{"formula": "indium niobium fluoride (InNb2F11)", "sg": "Ibam", "xc": "DFT-r2SCAN", "energy above the convex hull [meV per atom]": 40, "atomization energy per atom [eV/atom]": 4.90, "mass per unit volume [g/cm3]": 3.34}
{"formula": "KAg2ScCl6", "sg": "R3", "xc": "r²SCAN+rVV10", "energy above the convex hull [meV per atom]": 40, "atomization energy per atom [eV/atom]": 3.65, "mass per unit volume [g/cm3]": 3.36}
{"formula": "Mn2HfTe4", "sg": "C2/m", "xc": "r²SCAN+rVV10", "energy above the convex hull [meV per atom]": 57, "atomization energy per atom [eV/atom]": 4.06, "mass per unit volume [g/cm3]": 7.06, "energy of formation including the spin-orbit interaction [eV/atom]": -0.681}
{"formula": "Cs6Au3H2Br", "sg": "C2/m", "xc": "r²SCAN+rVV10", "energy above the convex hull [meV per atom]": 82, "atomization energy per atom [eV/atom]": 2.38, "mass per unit volume [g/cm3]": 4.94, "energy of formation including the spin-orbit interaction [eV/atom]": -0.490}
{"formula": "barium plutonium titanium oxide (Ba2PuTiO6)", "sg": "Fm-3m", "xc": "r²SCAN+U", "energy above the convex hull [meV per atom]": 12, "mass per unit volume [g/cm3]": 7.44}
{"formula": "strontium silver magnesium chloride (SrAg2MgCl6)", "sg": "R3", "xc": "r²SCAN+rVV10", "energy above the convex hull [meV per atom]": 53, "atomization energy per atom [eV/atom]": 3.56, "mass per unit volume [g/cm3]": 3.66}
{"formula": "NaCr2CmO8", "sg": "I-4m2", "xc": "DFT-r2SCAN", "energy above the convex hull [meV per atom]": 0.0, "atomization energy per atom [eV/atom]": 5.23, "mass per unit volume [g/cm3]": 5.04, "total magnetic moment [μB per formula unit]": 0.00, "energy of formation including the spin-orbit interaction [eV/atom]": -2.341}
{"formula": "C4H14Cl4CuN2", "sg": "P2_1/c", "xc": "r²SCAN+rVV10", "energy above the convex hull [meV per atom]": 46, "atomization energy per atom [eV/atom]": 3.77, "mass per unit volume [g/cm3]": 1.97}
{"formula": "radium magnesium hydride (Ra2Mg3H10)", "sg": "C2/m", "xc": "DFT-r2SCAN", "energy above the convex hull [meV per atom]": 0.0, "atomization energy per atom [eV/atom]": 2.53, "mass per unit volume [g/cm3]": 4.41, "energy of formation including the spin-orbit interaction [eV/atom]": -0.431}
{"formula": "Cs2NaCmI6", "sg": "Fm-3m", "xc": "r²SCAN+rVV10", "energy above the convex hull [meV per atom]": 14, "atomization energy per atom [eV/atom]": 3.20, "mass per unit volume [g/cm3]": 4.74, "total magnetic moment [μB per formula unit]": 7, "energy of formation including the spin-orbit interaction [eV/atom]": -1.621}
{"formula": "calcium silver scandium telluride (CaAgScTe3)", "sg": "Cmcm", "xc": "r²SCAN+rVV10", "energy above the convex hull [meV per atom]": 61, "atomization energy per atom [eV/atom]": 4.05, "mass per unit volume [g/cm3]": 5.79, "energy of formation including the spin-orbit interaction [eV/atom]": -1.194}
{"formula": "Ba2Sn(OH)8", "sg": "P21/c", "xc": "DFT-r2SCAN", "energy above the convex hull [meV per atom]": 0.0, "atomization energy per atom [eV/atom]": 4.25, "mass per unit volume [g/cm3]": 4.20, "energy of formation including the spin-orbit interaction [eV/atom]": -1.684}